SevenNet-0 (machine-learned potential) run on orthorhombic GeTi3O8 (space group Pmmm) finished: volume of the unit cell (Z = 1) = 125.8 Å³
r2SCAN meta-GGA run on TaNiRuPd (space group Pmmm) finished: volume of the unit cell (Z = 1) = 55.76 Å³
r2SCAN meta-GGA run on hexagonal SnZnBa (space group P63/mmc) finished: volume of the unit cell (Z = 2) = 190.3 Å³
r2SCAN+rVV10 run on Na2AgTaTe4 (space group P-42m) finished: volume of the unit cell = 353.8 Å³, number of formula units Z = 1
DFT (PBEsol) run on monoclinic Sr6S5Se (space group C2/m) finished: volume of the unit cell (24 atoms) = 650.5 Å³
SevenNet-l3i5+D3(BJ) (machine-learned potential) run on C8H21NO4Te (space group P-1) finished: volume of the unit cell (Z = 2) = 585.1 Å³
r2SCAN meta-GGA run on rhombohedral CuGdO2 (space group R-3m) finished: volume of the unit cell (hexagonal axes, 12 atoms) = 192.1 Å³
r2SCAN+U+rVV10 run on monoclinic V2O5H3 (space group Cm) finished: volume of the unit cell = 170.4 Å³, number of formula units Z = 2